Q: What does r2SCAN+U give for CuNiFeF6 (space group P42nm)?
A: The field gradient Vzz (Cu) is 23.6 ×10²¹ V/m², the field gradient's asymmetry (Cu) is 0.22, the quadrupole coupling size (Cu) is 125 MHz, the highest NQR line (Cu) is 63.3 MHz, the field gradient Vzz (Ni) is -4.05 ×10²¹ V/m² and the field gradient's asymmetry (Ni) is 0.05.

Task: estimate the r2SCAN+U result for MnTa2O6 (space group Pbcn).
Answer: field gradient Vzz (Mn) -2.53 ×10²¹ V/m², field gradient's asymmetry (Mn) 0.05, quadrupole coupling size (Mn) 20.2 MHz and highest NQR line (Mn) 6.06 MHz

Q: What does r2SCAN give for Fe6Ge2C (space group P4/mmm)?
A: The field gradient Vzz (Ge) is 1.76 ×10²¹ V/m², the field gradient's asymmetry (Ge) is 0.00, the quadrupole coupling size (Ge) is 8.35 MHz, the highest NQR line (Ge) is 1.39 MHz, the field gradient Vzz (C) is -0.46 ×10²¹ V/m² and the field gradient's asymmetry (C) is 0.00.

Task: estimate the r2SCAN+rVV10 result for C10H16I2N4S2Zn (space group P-1).
Answer: field gradient Vzz (Zn) 3.49 ×10²¹ V/m², field gradient's asymmetry (Zn) 0.20, quadrupole coupling size (Zn) 10.3 MHz and highest NQR line (Zn) 3.07 MHz

Task: estimate the r2SCAN+U result for LaCoAsO6 (space group C2).
Answer: field gradient Vzz (La) -16.7 ×10²¹ V/m², field gradient's asymmetry (La) 0.07, quadrupole coupling size (La) 83.0 MHz, highest NQR line (La) 17.8 MHz, field gradient Vzz (Co) -15.0 ×10²¹ V/m² and field gradient's asymmetry (Co) 0.35

Task: estimate the r2SCAN result for CaY4Rh5 (space group P4/mmm).
Answer: field gradient Vzz (Ca) -0.32 ×10²¹ V/m², field gradient's asymmetry (Ca) 0.00, quadrupole coupling size (Ca) 0.315 MHz and highest NQR line (Ca) 0.067 MHz

Q: What does r2SCAN+rVV10 give for Cs2OSeCl4 (space group Cmcm)?
A: The field gradient Vzz (Cl) is 15.7 ×10²¹ V/m², the field gradient's asymmetry (Cl) is 0.08, the quadrupole coupling size (Cl) is 31.1 MHz and the highest NQR line (Cl) is 15.6 MHz.

Q: What does r2SCAN give for CaFeIrC2 (space group Cm)?
A: The field gradient Vzz (Ca) is -3.02 ×10²¹ V/m², the field gradient's asymmetry (Ca) is 0.16, the quadrupole coupling size (Ca) is 2.98 MHz, the highest NQR line (Ca) is 0.637 MHz and the field gradient Vzz (Fe) is -3.73 ×10²¹ V/m².

Q: What does r2SCAN+rVV10 give for FrBeCl3 (space group C2/m)?
A: The field gradient Vzz (Fr) is -2.90 ×10²¹ V/m², the field gradient's asymmetry (Fr) is 0.27, the field gradient Vzz (Be) is -0.27 ×10²¹ V/m², the field gradient's asymmetry (Be) is 0.94, the quadrupole coupling size (Be) is 0.339 MHz and the highest NQR line (Be) is 0.193 MHz.

Task: estimate the r2SCAN+U result for BaCo2(AsO4)2 (space group R-3).
Answer: field gradient Vzz (Ba) 10.1 ×10²¹ V/m², field gradient's asymmetry (Ba) 0.00, quadrupole coupling size (Ba) 57.4 MHz, highest NQR line (Ba) 28.7 MHz, field gradient Vzz (Co) 10.5 ×10²¹ V/m² and field gradient's asymmetry (Co) 0.00

Task: estimate the r2SCAN+rVV10 result for Cs2TaNiS4 (space group Fddd).
Answer: field gradient Vzz (S) 4.34 ×10²¹ V/m², field gradient's asymmetry (S) 0.16, quadrupole coupling size (S) 7.28 MHz and highest NQR line (S) 3.65 MHz

Task: estimate the r2SCAN+rVV10 result for CsRb2BP2 (space group C2/c).
Answer: field gradient Vzz (Cs) 6.06 ×10²¹ V/m², field gradient's asymmetry (Cs) 0.70, quadrupole coupling size (Cs) 0.503 MHz, highest NQR line (Cs) 0.102 MHz, field gradient Vzz (Rb) 3.23 ×10²¹ V/m² and field gradient's asymmetry (Rb) 0.22

Task: estimate the r2SCAN result for LaAl4 (space group I4/mmm).
Answer: field gradient Vzz (La) 3.99 ×10²¹ V/m², field gradient's asymmetry (La) 0.00, quadrupole coupling size (La) 19.9 MHz and highest NQR line (La) 4.26 MHz

Q: What does r2SCAN give for Ag2ZnGa6 (space group C2/m)?
A: The field gradient Vzz (Ag) is 3.63 ×10²¹ V/m², the field gradient's asymmetry (Ag) is 0.02, the field gradient Vzz (Zn) is 1.82 ×10²¹ V/m², the field gradient's asymmetry (Zn) is 0.79, the quadrupole coupling size (Zn) is 5.38 MHz and the highest NQR line (Zn) is 1.47 MHz.

Task: estimate the r2SCAN result for Zr3NbN3 (space group Cmcm).
Answer: field gradient Vzz (Nb) -6.07 ×10²¹ V/m², field gradient's asymmetry (Nb) 0.34, quadrupole coupling size (Nb) 46.9 MHz and highest NQR line (Nb) 7.75 MHz

Q: What does r2SCAN give for KAl2O2(PO4) (space group C2/c)?
A: The field gradient Vzz (K) is 2.34 ×10²¹ V/m², the field gradient's asymmetry (K) is 0.50, the quadrupole coupling size (K) is 3.42 MHz, the highest NQR line (K) is 1.78 MHz, the field gradient Vzz (Al) is -1.38 ×10²¹ V/m² and the field gradient's asymmetry (Al) is 0.77.

Task: estimate the r2SCAN result for FrClF3 (space group I4/mmm).
Answer: field gradient Vzz (Fr) 1.52 ×10²¹ V/m² and field gradient's asymmetry (Fr) 0.00

Q: What does r2SCAN+rVV10 give for NaBa2O (space group Cmme)?
A: The field gradient Vzz (Na) is -0.14 ×10²¹ V/m², the field gradient's asymmetry (Na) is 0.77, the quadrupole coupling size (Na) is 0.363 MHz, the highest NQR line (Na) is 0.199 MHz, the field gradient Vzz (Ba) is 16.4 ×10²¹ V/m² and the field gradient's asymmetry (Ba) is 0.61.

Q: What does r2SCAN give for Ba2(O2)F6 (space group P-1)?
A: The field gradient Vzz (Ba) is -6.06 ×10²¹ V/m², the field gradient's asymmetry (Ba) is 0.73, the quadrupole coupling size (Ba) is 34.6 MHz, the highest NQR line (Ba) is 18.8 MHz, the field gradient Vzz (O) is -13.6 ×10²¹ V/m² and the field gradient's asymmetry (O) is 0.55.

Q: What does r2SCAN give for Mg2Pt4Cu3 (space group C2/m)?
A: The field gradient Vzz (Mg) is 0.82 ×10²¹ V/m², the field gradient's asymmetry (Mg) is 0.88, the quadrupole coupling size (Mg) is 3.94 MHz and the highest NQR line (Mg) is 1.06 MHz.

Q: What does r2SCAN give for Ta2NbMo5 (space group I4/mmm)?
A: The field gradient Vzz (Ta) is 1.71 ×10²¹ V/m², the field gradient's asymmetry (Ta) is 0.00, the quadrupole coupling size (Ta) is 131 MHz, the highest NQR line (Ta) is 28.0 MHz, the field gradient Vzz (Nb) is -1.81 ×10²¹ V/m² and the field gradient's asymmetry (Nb) is 0.00.

Q: What does r2SCAN give for La2YTaO7 (space group Cmcm)?
A: The field gradient Vzz (La) is 19.1 ×10²¹ V/m², the field gradient's asymmetry (La) is 0.72, the quadrupole coupling size (La) is 95.2 MHz, the highest NQR line (La) is 19.3 MHz, the field gradient Vzz (Y) is -13.5 ×10²¹ V/m² and the field gradient's asymmetry (Y) is 0.79.

Task: estimate the r2SCAN result for Ba6RhPdAu (space group P-31c).
Answer: field gradient Vzz (Ba) -6.40 ×10²¹ V/m², field gradient's asymmetry (Ba) 0.68, quadrupole coupling size (Ba) 36.5 MHz, highest NQR line (Ba) 19.6 MHz, field gradient Vzz (Rh) -0.53 ×10²¹ V/m² and field gradient's asymmetry (Rh) 0.00

Q: What does r2SCAN+rVV10 give for Cs3AcU2S9 (space group P-3m1)?
A: The field gradient Vzz (Ac) is -6.00 ×10²¹ V/m² and the field gradient's asymmetry (Ac) is 0.00.